Calculated properties

NiCu3 (space group I4/mmm) was studied in r2SCAN, where its field gradient Vzz (Ni) equals -0.33 ×10²¹ V/m², its field gradient's asymmetry (Ni) equals 0.00, its quadrupole coupling size (Ni) equals 1.31 MHz and its highest NQR line (Ni) equals 0.653 MHz. Mo1 N3 Y1 (space group #11) was studied in r2SCAN, where its mean electron mass equals 0.66 m_e. RhBiAs (space group P21/c) was studied in r2SCAN, where its elastic constant (C46) equals -20.9 GPa. Cu4 Y5 Zn1 (space group #123) was studied in r2SCAN, where its electrons per atom (filled shells, Y 4d) equals 2.3, its band centre from the Fermi level (filled shells, Y 4d) equals -1.95 eV, its electrons per atom (filled shells, Cu 3d) equals 9.7, its band centre from the Fermi level (filled shells, Cu 3d) equals -3.15 eV, its electrons per atom (filled shells, Zn 3d) equals 9.9 and its band centre from the Fermi level (filled shells, Zn 3d) equals -7.31 eV. Within r2SCAN, Ga2 Pt1 Y5 (space group #55) is found to have a field gradient Vzz (Ga) of 6.73 ×10²¹ V/m², a field gradient's asymmetry (Ga) of 0.04, a quadrupole coupling size (Ga) of 27.8 MHz and a highest NQR line (Ga) of 13.9 MHz. Within r2SCAN, tantalum monophosphide (TaP) (space group #187) is found to have a plasma frequency of 2.17 eV, a rms Fermi velocity of 4.44 ×10⁵ m/s, a resistivity times mean free path of 50.8 ×10⁻¹⁶ Ω m², a lowest plasma frequency of 1.94 eV, a highest plasma frequency of 2.56 eV and a resistivity times mean free path along best axis of 37.7 ×10⁻¹⁶ Ω m². Free holes in praseodymium(III) bromide (PrBr$_3$) (space group #176) was studied in r2SCAN + SOC, where its highest power factor over relaxation time (300 K) equals 9.2 ×10¹⁰ W/(m K² s), its highest power factor over relaxation time (600 K) equals 19 ×10¹⁰ W/(m K² s) and its highest power factor over relaxation time (900 K) equals 24 ×10¹⁰ W/(m K² s). Pa2 Pb1 Pd2 S6 (space group #2) was studied in r2SCAN shifted to the HSE06 gap, where its refractive index at long wavelengths equals 3.25, its electronic permittivity equals 10.5, its refractive index at 589 nm equals 3.70, its birefringence at long wavelengths equals 0.224, its birefringence at 589 nm equals 0.524 and its onset of direct absorption at 1 per μm equals 1.66 eV. Within r2SCAN, Tb8Rh5C12 (space group C2/m) is found to have an elastic constant (C44) of 60.2 GPa, an elastic constant (C55) of 77.0 GPa, an elastic constant (C66) of 53.2 GPa, an elastic constant (C15) of -27.9 GPa, an elastic constant (C25) of 8.5 GPa and an elastic constant (C35) of -33.0 GPa. Within r2SCAN, C4 Ta1 Zr3 (space group #65) is found to have a highest phonon frequency of 708 cm-1, a mean phonon frequency of 375 cm-1, a Debye temperature of the mean phonon frequency of 719 K, a widest phonon gap of 109 cm-1, a zero point energy of 69.7 meV/atom and an isochoric specific heat at 298 K of 0.296 J/(g K). amorphous Ge18Se45.9Te36.1 was studied in a learned potential, where its density equals 4.660 g/cm³, its number density equals 29.424 atoms/nm³ and its mean coordination equals 2.406. Within PET-OMAD-S (machine-learned potential), Ag1 In1 Ir1 Mg1 (space group #216) (remark: without LO-TO splitting) is found to have a top optical phonon of 259 cm-1. Within r2SCAN, Ga1 Sc1 Zn1 (space group #187) is found to have a spin polarisation at Fermi level of -10 %. Sc2 Sn1 (space group #194) was studied in r2SCAN, where its net spin moment (with spin-orbit coupling) equals 1.74 μB per formula unit. A neutral vacant iodine site in Cl8 Cs5 I1 S4 U2 (space group #71) (I-rich) was studied in r2SCAN+rVV10, where its defect formation energy equals 2.36 eV. Within r2SCAN+rVV10 with HSE06 band edges, Pnma GeS(100) on Fm-3m LiF(100) is found to have a valence offset (film less substrate) of 4.34 eV and a conduction offset (film less substrate) of -5.82 eV.